Compound & Space group & Method & Remark & Magnetic moment [μB/formula unit] \\
\hline
Cr5Ge3 & I4/mcm & optB88-vdW & in its own antiferromagnetic order & 0.00 \\